Calculated properties

Crystal  Space group  Case  Method  Remark  Result
HfTlSe2Cl  P2_1/m, monoclinic  -  GGA-PBEsol  -  hole mass (harmonic mean over directions) 0.700 m_e; shear modulus (Hill average) 11.99 GPa; Young's modulus (Hill average) 30.72 GPa; Poisson's ratio (Hill average) 0.281; longitudinal speed of sound in a polycrystal 2.380 km/s
AlCd2NS2  Cmc2_1, orthorhombic  cell parameters taken from Zn2AlNS2  r²SCAN  -  hole mass (harmonic mean over directions) 0.630 m_e
Mg2NBr  R3m, rhombohedral  -  v2-sregTM  -  hole mass (harmonic mean over directions) 0.802 m_e
BNH2  P4_32_12, tetragonal  -  rVV10  -  hole mass (harmonic mean over directions) 4.699 m_e
AlBNP  C2/m, monoclinic  cell parameters taken from GaBNP  r2SCAN+rVV10  -  hole mass (harmonic mean over directions) 0.557 m_e
Zn2Cd2S3Se  Pmm2, orthorhombic  -  AM05  -  hole mass (harmonic mean over directions) 0.307 m_e
ZnSiO3  Pnc2, orthorhombic  -  r2SCAN+D3(BJ)-ATM  -  hole mass (harmonic mean over directions) 1.752 m_e
Y2STeH2  P-3m1, trigonal  -  PBEsol+SOC  -  hole mass (harmonic mean over directions) 0.319 m_e
C6H6  Pbca  +1.5% biaxial strain in the (010) plane  r2SCAN+D3(BJ)  -  hole mass (harmonic mean over directions) 2.370 m_e; energy relative to the unstrained cell 0.176 meV/atom; mean in-plane stress, positive in tension 0.194 GPa
CdAuI3  C2/m, monoclinic  -  vdW-DF2  doubtful  hole mass (harmonic mean over directions) 1.281 m_e
alpha-TeO2  P4_12_12, tetragonal  (001) biaxial strain, ε = +2%  SCAN+rVV10  -  hole mass (harmonic mean over directions) 3.532 m_e; median energy of the optical transitions 6.180 eV; energy relative to the unstrained cell 3.074 meV/atom; mean in-plane stress, positive in tension 1.974 GPa
MgCaZn3Se5  Imm2  -  r²SCAN  -  hole mass (harmonic mean over directions) 0.897 m_e
PbC2O4  C2/c, monoclinic  (010) biaxial strain, ε = +1.6%  vdW-DF2  doubtful  hole mass (harmonic mean over directions) 1.666 m_e
Al2SeS  Cmmm  1 + 1 superlattice  GGA-PBEsol  doubtful: the gap is so narrow that the bands may be inverted  hole mass (harmonic mean over directions) 0.229 m_e
GaVO4  I41/a  -  PBEsol+U  doubtful  hole mass (harmonic mean over directions) 3.018 m_e
Bi2Zn3Sr3AsH3  R3, rhombohedral  -  DFT-LDA  -  hole mass (harmonic mean over directions) 0.226 m_e; shear modulus (Hill average) 36.80 GPa; Young's modulus (Hill average) 90.49 GPa; highest zone-centre vibration of the computed cell 1261 cm⁻¹; Poisson's ratio (Hill average) 0.230; longitudinal speed of sound in a polycrystal 3.951 km/s